DFT results

hexagonal SnRhCe (space group P-62m) was studied in DFT (r2SCAN), where its magnetic moment equals 0.00 μB/atom.

TiRu2O6 (space group I4/mmm) was studied in DFT (r2SCAN), where its magnetic moment equals 0.00 μB/atom.

Within DFT (r2SCAN), Mn2Au8Ga (space group C2/m) is found to have a magnetic moment of 0.00 μB/atom.

cubic NbCrCa2O6 (space group Fm-3m) was studied in r²SCAN+U, where its magnetic moment equals 0.00 μB/atom.

Sn2O3 (space group R-3) was studied in rev-vdW-DF2, where its magnetic moment equals 0.00 μB/atom.

Within DFT (r2SCAN), tetragonal Ir3CoLa2Si4 (space group P-4m2) is found to have a magnetic moment of 0.00 μB/atom.

NiCo3 (space group Pm-3m) was studied in WC, where its magnetic moment equals 1.40 μB/atom.

tetragonal SnGdN (space group P4/nmm) (under 0.5 GPa pressure) was studied in hybrid DFT (HSE06), where its magnetic moment equals 2.19 μB/atom.

Within DFT (r2SCAN), triclinic ReCaBa2O6 (space group P-1) is found to have a magnetic moment of 0.00 μB/atom.

Rb3Y(BO3)2 (space group Pnnm) was studied in DFT (r2SCAN), where its magnetic moment equals 0.00 μB/atom.

KBa2CrNbReO9 (space group P63mc) was studied in DFT (r2SCAN) (remark: the magnetic order is undecided), where its magnetic moment equals 0.07 μB/atom.

tetragonal MgLaSr2 (space group P4mm) was studied in DFT (r2SCAN), where its magnetic moment equals 0.32 μB/atom.

trigonal Cr3MgTe6 (space group P-31m) was studied in DFT (r2SCAN), where its magnetic moment equals 0.82 μB/atom.

Within hybrid DFT (HSE06), LaCrCl2F4 (space group I4/mmm) (+2% biaxial strain in the (001) plane, other dimensions held) is found to have a magnetic moment of 0.38 μB/atom.

Within DFT (r2SCAN), rhombohedral NiLa2Sr (space group R3m) is found to have a magnetic moment of 0.17 μB/atom.

Within vdW-DF-cx, MoV2S6 (space group R-3) (on the lattice of MoSn2S6) is found to have a magnetic moment of 0.45 μB/atom.

Within DFT (r2SCAN), tetragonal InRh2Pu2 (space group P4/mbm) (+2.4% [100] uniaxial strain, lateral dimensions fixed) is found to have a magnetic moment of 1.97 μB/atom.

Within DFT (r2SCAN), LaScO3 (space group R3c) is found to have a magnetic moment of 0.00 μB/atom.

Within DFT (r2SCAN), L12 Pt3Ni (space group Pm-3m) is found to have a magnetic moment of 0.00 μB/atom.

tetragonal Y3PN5 (space group I4/mcm) was studied in DFT (r2SCAN), where its magnetic moment equals 0.08 μB/atom.

tetragonal Cu2CeSi2 (space group I4/mmm) was studied in optB86b-vdW (remark: in its own antiferromagnetic order), where its magnetic moment equals 0.00 μB/atom.

Within DFT (r2SCAN), tetragonal Pd2USi2 (space group I4/mmm) is found to have a magnetic moment of 0.00 μB/atom.

hexagonal Al3MnY2 (space group P63/mmc) was studied in DFT (r2SCAN), where its magnetic moment equals 0.60 μB/atom.

Within DFT (r2SCAN), triclinic Mo3W2Cu5Sr10O30 (space group P-1) is found to have a magnetic moment of 0.00 μB/atom.

Within optPBE-vdW, orthorhombic Pt2Co(001) surface (space group Cmcm) (film thickness 7.6 Å) is found to have a magnetic moment of 0.85 μB/atom.

rhombohedral BiCe3K4Se8 (space group R-3m) was studied in r²SCAN+rVV10, where its magnetic moment equals 0.06 μB/atom.

CeCuAs2 (space group P4/nmm) was studied in DFT (r2SCAN), where its magnetic moment equals 0.19 μB/atom.

monoclinic PtTe5 (space group P21/m) was studied in DFT (r2SCAN), where its magnetic moment equals 0.00 μB/atom.

rhombohedral Mo4Cu3O12 (space group R-3) was studied in r²SCAN+U, where its magnetic moment equals 0.16 μB/atom.

Ti2VTe4 (space group Cm) was studied in DFT (r2SCAN), where its magnetic moment equals 0.00 μB/atom.

Within DFT (r2SCAN), Hf2ScMn3Ge3 (space group Amm2) is found to have a magnetic moment of 1.00 μB/atom.

orthorhombic AlZrHf2N (space group Cmcm) was studied in DFT (r2SCAN), where its magnetic moment equals 0.00 μB/atom.